PBEsol+D3(BJ) gives wurtzite boron arsenide in P6_3mc a volume of the conventional unit cell of 53.31 Å³ and a number of formula units Z of 2.
r2SCAN+rVV10 gives hexagonal LuHBrI in P6_3mc a volume of the conventional unit cell (Z = 2) of 184.7 Å³.
RPBE gives cubic sodium iodide in Fm-3m a volume of the conventional unit cell of 299.6 Å³ and a number of atoms in the cell of 8.
HSE06 gives triclinic ZnVO3 in P-1 a volume of the conventional unit cell of 138.7 Å³ and a number of formula units Z of 2.
r2SCAN predicts that GdYO3 in R-3 has a volume of the conventional unit cell (hexagonal axes, Z = 6) of 447.9 Å³.
r2SCAN gives Cs15V(PO4)4Se4 in I-4 a volume of the conventional unit cell of 2111 Å³, a number of atoms in the cell of 80 and a volume per atom of 26.39 Å³.
r2SCAN predicts that tetragonal lithium zinc thiophosphate in I-4 has a volume of the conventional unit cell of 299.0 Å³, a number of formula units Z of 2 and a volume per atom of 21.36 Å³.
PBE predicts that hexagonal Au2PdSn in P-6m2 has a volume of the conventional unit cell (4 atoms) of 86.37 Å³.
MACE-MPA-0 (machine-learned potential) gives rhombohedral CaLa3In8 in R3m a volume of the conventional unit cell (hexagonal axes) of 994.1 Å³, a number of atoms in the cell of 36 and a volume per atom of 27.61 Å³.
r2SCAN+U gives LaRu3V2O14 in C2 a volume of the conventional unit cell of 500.4 Å³ and a number of formula units Z of 2.
LDA predicts that orthorhombic SrCaZnF6 in Cmc2_1 has a volume of the conventional unit cell of 463.7 Å³ and a number of formula units Z of 4.
r2SCAN+rVV10 predicts that orthorhombic RbK2VSe3S in Pnma has a volume of the conventional unit cell (Z = 4) of 961.6 Å³.
r2SCAN predicts that monoclinic SnGe3Te4 in Cm has a volume of the conventional unit cell (16 atoms) of 467.7 Å³ and a volume per atom of 29.23 Å³.
r2SCAN gives orthorhombic Y7Co6Al5 in Pmn2_1 a volume of the conventional unit cell (36 atoms) of 693.0 Å³.
r2SCAN+D4 gives orthorhombic Zn2Si2As3P in Fmm2 a volume of the conventional unit cell (32 atoms) of 656.6 Å³.
r2SCAN predicts that YCoCuSi2 in I-4m2 has a volume of the conventional unit cell (Z = 2) of 152.3 Å³ and a volume per atom of 15.23 Å³.
r2SCAN+rVV10 gives trigonal PbHgSe2 in P3m1 a volume of the conventional unit cell of 117.8 Å³ and a number of formula units Z of 1.
r2SCAN predicts that LiRa2AmO6 in Fm-3m has a volume of the conventional unit cell of 613.6 Å³, a number of formula units Z of 4 and a volume per atom of 15.34 Å³.
PBE gives orthorhombic PZT 50/50 in Pmm2 a volume of the conventional unit cell (10 atoms) of 143.4 Å³.
r2SCAN gives trigonal HfTa4Nb in P-3m1 a volume of the conventional unit cell (Z = 1) of 111.5 Å³ and a volume per atom of 18.59 Å³.
PBE predicts that rhombohedral Y2CrNi5 in R3m has a volume of the conventional unit cell (hexagonal axes) of 1073 Å³ and a number of formula units Z of 9.
PET-MAD-S 1.6 (machine-learned potential) gives tetragonal In2TeS in P4/mbm a volume of the conventional unit cell of 472.2 Å³ and a number of formula units Z of 4.
PBE predicts that beta-mercuric sulfide has a volume of the conventional unit cell (Z = 4) of 216.1 Å³.
HSE06 gives orthorhombic Sc2HfC2 in Immm a volume of the conventional unit cell of 153.0 Å³ and a number of formula units Z of 2.